At the vdW-DF-cx level, TiTaVC$_2$ in No. 5 shows a unit cell volume of 118.8 Å³, a number of formula units Z of 2 and a volume per atom of 11.88 Å³. At the r²SCAN+U+rVV10 level, Sb2O3 in C2/c shows a unit cell volume (Z = 4) of 393.6 Å³ and a volume per atom of 19.68 Å³. At the HSE level, LaCuPt2Zn2 in Cccm shows a cell volume (Z = 4) of 424.0 Å³. At the GGA-PBEsol level, Ag$_3$PS$_2$Te$_2$ in No. 5 shows a unit cell volume (Z = 2) of 375.9 Å³. According to r²SCAN, Cr$_3$OsB$_2$ in No. 8 has a cell volume of 123.1 Å³ and a number of formula units Z of 2. According to r²SCAN, Li$_3$Sr$_2$Cu$_2$N$_3$ in No. 65 has a unit cell volume of 296.8 Å³ and a number of atoms in the cell of 20. According to r²SCAN, MnGaSi in No. 99 has a volume of the conventional unit cell of 41.97 Å³ and a number of formula units Z of 1. At the SevenNet-l3i5 (machine-learned potential) level, Nb$_4$Si$_3$ in No. 139 shows a unit cell volume (14 atoms) of 228.2 Å³ and a volume per atom of 16.30 Å³.